Calculated properties

Compound, Space group, Functional, Remark, Result
C₃H₅ClN₂O, P2₁/c, r2SCAN+rVV10, -, Cl quadrupolar coupling magnitude 10.1 MHz; highest nuclear quadrupole resonance frequency of chlorine 5.14 MHz
BaAgB₃S₆, Cc, r2SCAN meta-GGA, signs depend on the cell's orientation, d11 coefficient 4.1 pC/N; d12 coefficient -3.8 pC/N; d13 coefficient -1.4 pC/N; d15 coefficient -6.4 pC/N; d24 coefficient 4.4 pC/N; d26 coefficient -5.3 pC/N